Computed values

DFT (r2SCAN) run on MgCdHgSnO₄ [No. 8] finished: density = 7.242 g/cm³, mean distance to the nearest neighbour = 2.063 Å, lattice constant a = 11.86 Å, lattice constant b = 3.403 Å, lattice constant c = 5.979 Å, β of the conventional cell = 98.90 °
rVV10 run on Al₄BiSb₃ [No. 107] finished: density = 4.952 g/cm³, mean distance to the nearest neighbour = 2.811 Å, lattice constant a = 6.106 Å, lattice constant c = 12.27 Å, mean distance from the Al site to its 12 nearest neighbours = 3.398 Å
r²SCAN+rVV10 run on amorphous Hf53Y47 oxynitride with 10% N (remark: a learned potential made the glass) finished: density = 7.50 g/cm³
DFT (r2SCAN) run on NbRh₄In₃ [No. 139] finished: density = 10.78 g/cm³, energy above competing phases = -10 meV/atom, cohesive energy = 4.94 eV/atom, states at Fermi level = 0.21 per eV per atom
DFT (r2SCAN) run on La₂Rh₄Si₄ON [No. 129], superlattice, 2/2 stacking finished: density = 7.226 g/cm³, mean distance to the nearest neighbour = 2.123 Å, lattice constant a = 4.047 Å, lattice constant c = 23.34 Å, mean distance from N to its 2 nearest neighbours = 1.726 Å, mean distance from O to its 2 nearest neighbours = 1.750 Å
r²SCAN+U run on BaNi₄O₈ [No. 166] finished: density = 4.68 g/cm³, energy above competing phases = 48 meV/atom
DFT (r2SCAN) run on Ge₆S₂SeTe₃ [No. 47] finished: density = 5.591 g/cm³, mean distance to the nearest neighbour = 2.858 Å, lattice constant a = 4.070 Å, lattice constant b = 5.755 Å, lattice constant c = 12.20 Å, mean distance from the Ge site to its 6 nearest neighbours = 2.877 Å
r²SCAN+rVV10 run on In2MoO6 [C2/c] finished: density = 6.34 g/cm³, energy above competing phases = 3 meV/atom, cohesive energy = 5.14 eV/atom
DFT (r2SCAN) run on BaIn₂Sn₂Sb₂ [No. 166] finished: density = 5.62 g/cm³, energy above competing phases = -5 meV/atom, cohesive energy = 3.11 eV/atom, states at Fermi level = 0.00 per eV per atom
DFT (r2SCAN) run on a-W–Mo–Ta (59 at.% W, 33 at.% Mo and 8 at.% Ta) (remark: a learned potential made the glass; some cells are partly ordered) finished: density = 15.5 g/cm³
DFT (r2SCAN) run on MoCoSi [No. 74] finished: density = 8.45 g/cm³, cohesive energy = 5.43 eV/atom, states at Fermi level = 0.49 per eV per atom
DFT (r2SCAN) run on Ba₂Ir₃PtSn₄ [No. 115] finished: density = 10.7 g/cm³
r²SCAN+rVV10 run on CuAlSnSe4 [I-4] finished: density = 5.07 g/cm³, energy above competing phases = 11 meV/atom, cohesive energy = 3.76 eV/atom
DFT (r2SCAN) run on NiSc₂F₁₀ [No. 12] finished: density = 3.00 g/cm³, energy above competing phases = 9 meV/atom, cohesive energy = 4.84 eV/atom
revTPSS run on MnFe₄ [No. 69] finished: density = 8.54 g/cm³, states at Fermi level = 0.97 per eV per atom
DFT (r2SCAN) run on ilmenite NaBiO3 [R-3] finished: density = 6.49 g/cm³, energy above competing phases = -20 meV/atom, cohesive energy = 3.65 eV/atom; vs experiment: density = 6.5 g/cm³ (given as relative density)
DFT (r2SCAN) run on NbB5O10 [P21/c] finished: density = 2.44 g/cm³
DFT (r2SCAN) run on MnFeB [No. 127] finished: density = 7.04 g/cm³, energy above competing phases = 83 meV/atom, cohesive energy = 4.92 eV/atom, states at Fermi level = 0.49 per eV per atom
DFT (r2SCAN) run on HfTaFe₄ [No. 164] finished: density = 11.57 g/cm³, energy above competing phases = 13 meV/atom, cohesive energy = 5.66 eV/atom, states at Fermi level = 0.70 per eV per atom
DFT (PBEsol) run on ordered Sr₀.₅Ca₀.₅Cu₂Si₂ [No. 65] finished: density = 5.021 g/cm³, mean distance to the nearest neighbour = 2.535 Å, lattice constant b = 9.800 Å, mean distance from Sr to its 16 nearest neighbours = 3.163 Å, mean distance from Ca to its 16 nearest neighbours = 3.154 Å
r²SCAN+rVV10 run on Os₂TiSi [No. 225] finished: density = 14.11 g/cm³, energy above competing phases = -75 meV/atom, cohesive energy = 7.44 eV/atom
DFT (r2SCAN) run on Tl₃Er₇In₆O₂₄ [No. 148] finished: density = 8.48 g/cm³, energy above competing phases = 33 meV/atom
DFT (r2SCAN) run on Re₂₀Zn₃Al₇ [No. 123] finished: density = 16.02 g/cm³, energy above competing phases = 43 meV/atom, cohesive energy = 6.09 eV/atom, states at Fermi level = 0.46 per eV per atom
r²SCAN+rVV10 run on KMgH₃ [No. 221] finished: density = 1.75 g/cm³, energy above competing phases = -19 meV/atom, cohesive energy = 2.33 eV/atom
DFT (PBEsol) run on MgHg₃RhNi [No. 12] finished: density = 11.13 g/cm³, mean distance to the nearest neighbour = 2.644 Å, lattice constant a = 5.772 Å, lattice constant b = 9.072 Å, lattice constant c = 5.245 Å, β of the conventional cell = 121.2 °
DFT (r2SCAN) run on LiVTe₂ [No. 164] finished: density = 5.897 g/cm³, mean distance to the nearest neighbour = 2.736 Å, lattice constant a = 3.694 Å, lattice constant c = 29.84 Å
DFT (r2SCAN) run on Zn4Ag3 [I4/mmm] finished: density = 9.017 g/cm³, mean distance to the nearest neighbour = 2.708 Å, lattice constant a = 2.861 Å, lattice constant c = 26.33 Å, mean distance from the Zn site to its 12 nearest neighbours = 2.765 Å
r²SCAN+rVV10 run on CTe₂ [No. 64], P = 2 GPa finished: density = 5.255 g/cm³, mean distance to the nearest neighbour = 1.913 Å, shortest distance from Te to another atom = 1.913 Å
DFT (r2SCAN) run on AgSb₂O₆ [No. 12] finished: density = 6.43 g/cm³, energy above competing phases = 27 meV/atom, cohesive energy = 3.96 eV/atom
r²SCAN+rVV10 run on melt-quenched amorphous hafnium yttrium silicon oxide (Y/(Hf+Y+Si) = 0.18, Si/(Hf+Y+Si) = 0.06) (remark: a learned potential made the glass) finished: density = 8.423 g/cm³, Young's modulus = 144.828 GPa, mean coordination of the cations = 6.299, mean bond length = 2.126 Å, formation energy = -3.721 eV/atom
a learned potential run on amorphous Si49Sr26Mg25 oxide finished: density = 3.155 g/cm³, number density = 71.181 atoms/nm³, mean coordination of the cations = 4.965
DFT (r2SCAN) run on In₅Sn₃ [No. 123] (remark: elastically unstable) finished: density = 7.21 g/cm³